First-principles data

KCa2InCl6 [R3, rhombohedral] was studied in HSE06+BSE, where its binding energy Eb of the lowest-energy direct exciton equals 0.770 eV, its lowest bright exciton energy equals 3.934 eV and its index of refraction n at a wavelength of 589 nm accounting for electron-hole attraction equals 1.970.